First-principles data

ScFe2BC (space group Cmcm, no. 63); DFT (r2SCAN); nearest-neighbour bond length d(Fe–C): 1.80 Å; nearest-neighbour bond length d(Fe–B): 2.14 Å; nearest-neighbour bond length d(Sc–C): 2.34 Å
CuBi3O6 (space group P2/m, no. 10); DFT (r2SCAN) (remark: doubtful); mh* (harmonic average over directions): 2.221 m_e